Computed values

ZnAl3 (space group C2/m) by BEEF-vdW → cell volume V 129.7 Å³, number of formula units Z 2